Simulation summary

Experimentally, ClCs (Pm-3m) has a heat capacity of 52.5 J/(mol K) (298.15 K). At the PBEsol, quasi-harmonic to first order, at constant pressure, with the electrons' part, if any level, alpha-ClCs [Pm-3m] shows a PBEsol specific heat at constant pressure at 300 K of 54.6 J/(mol K).